Simulation summary

When InGeF5 (space group C2/m) is calculated with r2SCAN+rVV10 shifted to the HSE06 gap, the real part of the refractive index at 589 nm with the electric field 23° off the a axis is 1.64, the RI at 589 nm (along b) is 1.68 and the n (λ = 589 nm, E at 58° to c) is 1.69.
We ran r2SCAN+rVV10 shifted to the HSE06 gap on C15H15NO5 (space group P-1) and found that its refractive index along a* (λ = 589 nm) is 1.57, its refractive index for 589 nm light polarised at an angle of 40° to the b-axis is 1.81 and its n (λ = 589 nm, E at 17° to c) is 2.09.
When Bi1 Li4 S8 Sc3 (space group R-3m) is calculated with r2SCAN shifted to the HSE06 gap, the ordinary refractive index at 589 nm is 2.84 and the refractive index along the c axis at 589 nm is 2.59.
When Be1 Ca1 O2 (space group P3_121) is calculated with r2SCAN shifted to the HSE06 gap, the ordinary refractive index at 589 nm is 1.77 and the refractive index along the c axis at 589 nm is 1.78.